At the PBEsol+DMFT level, VTeSe4 (space group #12) shows an electronic specific heat coefficient C_el/T of 42.276 mJ/(mol K²). According to PBEsol+DMFT, VSi (space group P213) has an electronic specific heat coefficient C_el/T of 2.772 mJ/(mol K²). According to PBEsol+DMFT, ScPdIn5 (space group #123) has an electronic specific heat coefficient C_el/T of 7.273 mJ/(mol K²). At the PBEsol+DMFT level, VCrIr3Fe3 (space group #187) shows an electronic specific heat coefficient C_el/T of 53.616 mJ/(mol K²). At the PBEsol+DMFT level, Co4AlIn2Ge (space group #47) shows an electronic specific heat coefficient C_el/T of 47.752 mJ/(mol K²). According to PBEsol+DMFT, a thin film exposing the (110) face of WNi2 (about 11 Å thick ({111} on the underlying cubic axes), with Co for the outermost Ni) has an electronic specific heat coefficient C_el/T of 9.258 mJ/(mol K²). According to PBEsol+DMFT, TaRuCoAl (space group Pmmm) has an electronic specific heat coefficient C_el/T of 14.384 mJ/(mol K²). At the PBEsol+DMFT level, TiMnSb (space group #129) shows an electronic specific heat coefficient C_el/T of 5.286 mJ/(mol K²). According to PBEsol+DMFT, ZrV2C (space group #63) (-2.4% biaxial strain in the (010) plane) has an electronic specific heat coefficient C_el/T of 7.384 mJ/(mol K²). At the PBEsol+DMFT level, Co7Ni2Cu (space group #156) (at 12 GPa) shows an electronic specific heat coefficient C_el/T of 115.1 mJ/(mol K²). At the PBEsol+DMFT level, Ti3HfO (space group #221) shows an electronic specific heat coefficient C_el/T of 9.765 mJ/(mol K²). According to PBEsol+DMFT, Fe3Ge (space group #221) (+2% uniaxial strain along [001], other dimensions held) has an electronic specific heat coefficient C_el/T of 105.24 mJ/(mol K²). According to PBEsol+DMFT, Mg4Rh2Ag3 (space group #164) has an electronic specific heat coefficient C_el/T of 7.137 mJ/(mol K²). According to PBEsol+DMFT, YFeB (space group #129) (at 8 GPa) has an electronic specific heat coefficient C_el/T of 8.928 mJ/(mol K²). At the PBEsol+DMFT level, Ti3Se4 (space group #12) (-0.75% uniaxial strain along [001]) shows an electronic specific heat coefficient C_el/T of 26.299 mJ/(mol K²). According to PBEsol+DMFT, Ir4Ni3Ga (space group #139) has an electronic specific heat coefficient C_el/T of 22.792 mJ/(mol K²). At the PBEsol+DMFT level, Rh21CoPt2 (space group #71) shows an electronic specific heat coefficient C_el/T of 108.70 mJ/(mol K²). At the PBEsol+DMFT level, the (111) surface of Ti6Sn2O (space group Fm-3m) (9.5 Å film) shows an electronic specific heat coefficient C_el/T of 53.721 mJ/(mol K²). At the PBEsol+DMFT level, TiNb2Pt (space group #131) shows an electronic specific heat coefficient C_el/T of 7.472 mJ/(mol K²). According to PBEsol+DMFT, V2Sn3S3Se7 (space group #156) (on the lattice of V2Pt3S3Se7) has an electronic specific heat coefficient C_el/T of 80.85 mJ/(mol K²). According to PBEsol+DMFT, Mo3InO9 (space group P6mm) (+2.4% uniaxial strain along [0001]) has an electronic specific heat coefficient C_el/T of 35.24 mJ/(mol K²). According to PBEsol+DMFT, Co3Pt3Cu (space group #8) has an electronic specific heat coefficient C_el/T of 162.19 mJ/(mol K²). According to PBEsol+DMFT, SrMnP (space group P4/nmm) (at 4.5 GPa) has an electronic specific heat coefficient C_el/T of 28.308 mJ/(mol K²). According to PBEsol+DMFT, Ta2Ru (space group #12) (-2.4% uniaxial strain along [100]) has an electronic specific heat coefficient C_el/T of 5.292 mJ/(mol K²).